First-principles data

At the r²SCAN+U level, CrMgY₂O₆ in P-1, triclinic shows a mean-field estimate of the ordering temperature of 9.3 K, a ΘCW of 6.0 K, an energy span of the magnon dispersion of 4.2 meV and a max. magnon speed of 0.76 km s⁻¹. At the r²SCAN+rVV10 level, MoAu₄Te₄ in P3, trigonal shows an E_f of -0.04 eV per atom. According to MACE-MPA-0 (machine-learned potential), TaVIr6 in P-6m2 has an arithmetic mean of the Voigt and Reuss shear moduli of 169.8 GPa, a Young's modulus (Voigt–Reuss–Hill average) of 438.7 GPa, a C11 of 641.6 GPa, a C12 of 239.6 GPa, a C13 of 215.5 GPa and a C33 of 553.3 GPa. At the r2SCAN level, Fe₃V in Pm-3n, cubic (remark: doubtful) shows a density ρ of 7.385 g/cm3, a mean NN distance of 2.375 angstrom, a lattice constant a of 4.614 angstrom and a ⟨dNN⟩ (V site, 12-fold coordination) of 2.579 angstrom. According to r²SCAN with spin–orbit coupling, Sr2Pd3O8 in R-3m (remark: The undoped crystal's own electrons and holes change the coefficient by 10 μV/K or more up to 10¹⁸ per cm³ at 600 K and up to 10¹⁹ at 900 K, and the second set's often at heavier doping and lower temperature too. Those values, of which some even have their sign reversed, hang on the gap, and on giving electrons and holes the same relaxation time. r2SCAN usually makes a gap too narrow. HSE06 gives these bands a gap of 2.35 eV) has an intrinsic carrier conc. (T = 600 K) of 2.6e+17 per cm³ and an intrinsic carrier conc. (T = 900 K) of 6.7e+18 per cm³. According to r²SCAN+rVV10 shifted to the HSE06 gap, NpYBa₂S₆ in P2₁/c, monoclinic has a calculated absorption onset relative to the band gap of 0.07 eV, an optical absorption edge at 10 μm⁻¹ (direct transitions only) of 2.30 eV, an absorption coefficient at 589 nm from direct transitions of 1.8 per μm and an ideal solar cell efficiency for a 0.5 μm thick absorber with direct absorption only of 24.9 %. According to r²SCAN+rVV10 shifted to the HSE06 gap, Cs8As2Te in Immm has an index of refraction along a at a wavelength of 589 nm of 2.85, an index of refraction along b at a wavelength of 589 nm of 2.67 and an index of refraction along c at a wavelength of 589 nm of 3.05. According to r²SCAN+rVV10, C24H20BRb in I-42m has an E_f of -0.04 eV per atom. According to PBEsol+D3(BJ), Na₂Mg₂SbBi in P4mm, tetragonal (remark: doubtful: it includes the strain energy of another functional's geometry) has an E_f of -0.45 eV per atom. At the r²SCAN+DMFT at 600 K with a fixed double counting, paramagnetic level, SnNiTm in Pnma, orthorhombic (remark: 4f levels left out; 4f moments left out) shows an energy gap from paramagnetic DMFT of 0.0 eV, a DMFT mass renormalization of 1.10, a Sommerfeld coefficient γ per formula unit from DMFT of 4.1 mJ/(mol K²), a largest instantaneous local magnetic moment along one axis from DMFT of 0.98 Bohr magnetons and a largest long-lived local moment along one axis in paramagnetic DMFT of 0.00 Bohr magnetons. At the r2SCAN level, LaNaP₂O₇ in Pnma, orthorhombic shows a per-atom electron population of the occupied O(2p) states of 5.0 and a centroid of the occupied O 2p PDOS (E_VBM = 0) of -2.61 eV. At the r²SCAN+rVV10 level, C₉H₁₅NO₇ in Cc, monoclinic shows an atomic volume of 8.2 Å³ per atom. According to mBEEF, Si2N2O in Cmc21 (+4.5% biaxial strain in the (001) plane) has a strain energy Es of 59.34 meV per atom and a mean in-plane normal stress in the tension-positive convention of 17.79 GPa. According to r²SCAN shifted to the HSE06 gap, SrP₂ in P2₁/c, monoclinic has a calculated absorption onset relative to the band gap of 0.46 eV, an optical absorption edge at 10 μm⁻¹ (direct transitions only) of 2.23 eV, an absorption coefficient at 589 nm from direct transitions of 4.6 per μm and an ideal solar cell efficiency for a 0.5 μm thick absorber with direct absorption only of 19.2 %. According to HSE06 with spin–orbit coupling, p-type transport in Rb₂TeSe₂ in Cmc2₁, orthorhombic has a Seebeck coefficient (1e+18 cm⁻³ doping, 600 K) of 673 uV/K, a Seebeck coefficient (1e+19 cm⁻³ doping, 600 K) of 475 uV/K, a Seebeck coefficient (1e+20 cm⁻³ doping, 600 K) of 281 uV/K and a Seebeck coefficient (1e+21 cm⁻³ doping, 600 K) of 107 uV/K. According to r2SCAN, Mg2Ni2Ga in C2/c has an imaginary part of the interband dielectric function at 3 eV of 13 and an imaginary part of the interband dielectric function at 5 eV of 5.4.